Simulation summary

| crystal | symmetry | functional | remark | formation energy referenced to the P63/mmc phases of CaBi and PtBi [meV/atom] |
|---|---|---|---|---|
| CaPtBi<sub>2</sub> | P-6m2 | PBEsol | doubtful: the cell and its end members may not have kept one structure | 159.4 |